Computed values

| Formula | Symmetry | Functional | Spectrally averaged (400–700 nm) volume-normalised absorption of a small nanosphere in water [μm² per μm³] |
|---|---|---|---|
| LaCu3O4 | Pm-3n | r²SCAN | 9.0 |